BaPt3 (R-3m, no. 166) by r2SCAN+SOC -> unit cell volume (hexagonal axes) 295.6 Å³, number of atoms in the cell 12
Ti5B9C (Amm2, no. 38) by r²SCAN -> unit cell volume (30 atoms) 251.7 Å³, volume per atom 8.390 Å³
BaLaAgO4 (I4mm, no. 107) by WC -> unit-cell volume 214.6 Å³, number of atoms in the cell 14
Nb2Co7 (C2/m, no. 12) by MACE-MPA-0 (machine-learned potential) -> conventional cell volume (Z = 2) 220.8 Å³